GaIn₄NAs₄ [I4̄] by r²SCAN+D4 -> unit-cell volume 478.8 Å³, number of atoms in the cell 20, volume per atom 23.94 Å³
ReNb₈ [I4/mmm] by DFT (r2SCAN) -> unit-cell volume 315.9 Å³, number of atoms in the cell 18
MoV₄C₄ [I4/m] by PET-OMAD-S (machine-learned potential) -> unit-cell volume 176.4 Å³, number of formula units Z 2, volume per atom 9.802 Å³
Fe₂₂Ni₇O₄₀ [P2] by r²SCAN+U -> unit-cell volume 732.8 Å³, number of atoms in the cell 69
Pb2Sn2STe3 [P4mm] by PET-OMat-S (machine-learned potential) -> unit-cell volume 263.8 Å³, number of formula units Z 1, volume per atom 32.98 Å³
SnW₂Te₂S₂Se₂ [P1] by rev-vdW-DF2 -> unit-cell volume (18 atoms) 436.8 Å³, volume per atom 24.27 Å³
Hf6Nb2Mn11 [R-3m] by DFT (r2SCAN) -> unit-cell volume (hexagonal axes, Z = 3) 927.4 Å³
TiPd3 [I4/mmm] by hybrid DFT (HSE06) -> unit-cell volume (8 atoms) 118.1 Å³
TiMo2SnS8 [C2/m] by DFT (r2SCAN) -> unit-cell volume (Z = 2) 493.3 Å³
Zr4Al5C7 [P63/mmc] by r²SCAN+rVV10 -> unit-cell volume 385.3 Å³, number of atoms in the cell 32, volume per atom 12.04 Å³
Mn2Co3Zn [P-3m1] by SevenNet-0 (machine-learned potential) -> unit-cell volume (12 atoms) 141.1 Å³
MoTaN₂Cl₂ [P6̄m2] by PBE+D3(BJ) -> unit-cell volume 84.37 Å³, number of formula units Z 1
SnPd₅TeSe [Cmmm] by rev-vdW-DF2 -> unit-cell volume (32 atoms) 611.3 Å³
AgK₂As [Cmcm] by PET-OMAD-S+D3(BJ) (machine-learned potential) -> unit-cell volume 426.1 Å³, number of atoms in the cell 16, volume per atom 26.63 Å³
wurtzite ZnO [P6₃mc] by PBEsol+U -> unit-cell volume (Z = 2) 42.61 Å³
Sr6RhSb2 [P-62m] by PET-OMAD-S (machine-learned potential) -> unit-cell volume 301.0 Å³, number of atoms in the cell 9, volume per atom 33.44 Å³